DFT results

LaCuGaGe$_{2}$ (space group I4mm), H interstitial defect (H$_{i}$) by LDA => binding energy of one added H atom -0.54 eV, volume that one added H atom takes up 4.4 Å³, change of the cell's net moment with one H atom added 0.00 μB
Ca$_{2}$YPt (space group P2$_{1}$/c), H interstitial defect (H$_{i}$) by r2SCAN => binding energy of one added H atom 0.88 eV, volume that one added H atom takes up -17.3 Å³, change of the cell's net moment with one H atom added 0.00 μB